[r2SCAN meta-GGA] barium indium oxide Ba3InO (Pm-3m, No. 221): theoretical density = 5.42 g cm⁻³, ΔE vs. competing phases = -18 meV/atom, cohesive energy of the solid = 3.66 eV/atom, total density of states (TDOS) at EF = 1.14 per eV per atom
[r²SCAN+rVV10] In3Bi (P4/mmm) (remark: elastically unstable): theoretical density = 8.30 g cm⁻³
[r²SCAN+rVV10] amorphous Sb31As26Se32Te11 (remark: a learned potential made the glass): density (d) = 5.282 g cm⁻³, elastic modulus = 20.620 GPa, mean number of nearest neighbours = 2.710, average bond length d_avg = 2.652 Å, per-atom formation energy = -0.037 eV/atom
[r²SCAN+rVV10] amorphous Se94As6 (remark: a learned potential made the glass): mass per unit volume = 4.21 g cm⁻³
[r2SCAN meta-GGA] zinc beryllium selenide ZnBe3Se4 (P-43m, No. 215): theoretical density = 4.57 g cm⁻³, ΔE vs. competing phases = 25 meV/atom, cohesive energy of the solid = 3.76 eV/atom
[r2SCAN meta-GGA] Fe3Co2 (R-3m): theoretical density = 8.32 g cm⁻³, ΔE vs. competing phases = 3 meV/atom, cohesive energy of the solid = 4.88 eV/atom, total density of states (TDOS) at EF = 0.17 per eV per atom
[r2SCAN meta-GGA] Ti-Ta-Nb compound Ti8TaNb2 (C2/m, No. 12): theoretical density = 6.45 g cm⁻³
[r²SCAN+U] Zn11Ni9Al2O22(OH)2 (C2/m, No. 12): theoretical density = 6.24 g cm⁻³, ΔE vs. competing phases = 107 meV/atom
[r2SCAN meta-GGA] Zn2PdPt2O8 (C2/m): theoretical density = 8.42 g cm⁻³, ΔE vs. competing phases = 102 meV/atom, cohesive energy of the solid = 3.99 eV/atom
[r2SCAN meta-GGA] Ba2YBiO6 (R-3): theoretical density = 7.00 g cm⁻³, ΔE vs. competing phases = -92 meV/atom, cohesive energy of the solid = 5.43 eV/atom
[r2SCAN meta-GGA] gallium ruthenium oxide GaRuO4 (Cmmm, No. 65): theoretical density = 6.24 g cm⁻³, ΔE vs. competing phases = 22 meV/atom, cohesive energy of the solid = 4.87 eV/atom
[r2SCAN meta-GGA] Li-Mg-La-Pd compound Li3MgLa2Pd4 (C222, No. 21): theoretical density = 6.191 g cm⁻³, average nearest-neighbor distance = 2.773 Å, unit-cell parameter a = 5.610 Å, lattice parameter b = 12.76 Å, unit-cell parameter c = 5.610 Å, mean separation ⟨d⟩ between magnesium and its 8 closest neighbors = 2.747 Å
[r²SCAN+rVV10] amorphous HfO2-SiO2-MgO (24 mol% SiO2 and 19 mol% MgO, balance HfO2) (remark: a learned potential made the glass): mass per unit volume = 6.85 g cm⁻³
[r²SCAN+rVV10] CsSb2S4 (P-1, No. 2): theoretical density = 4.24 g cm⁻³, ΔE vs. competing phases = -13 meV/atom, cohesive energy of the solid = 3.30 eV/atom
[r2SCAN meta-GGA] Co6O7(OH)5 (P21/m, No. 11): theoretical density = 5.35 g cm⁻³, ΔE vs. competing phases = -7 meV/atom, cohesive energy of the solid = 4.45 eV/atom
[r2SCAN meta-GGA] titanium manganese antimonide TiMnSb (P4/nmm, No. 129): theoretical density = 6.71 g cm⁻³, ΔE vs. competing phases = -25 meV/atom, cohesive energy of the solid = 3.88 eV/atom, total density of states (TDOS) at EF = 0.43 per eV per atom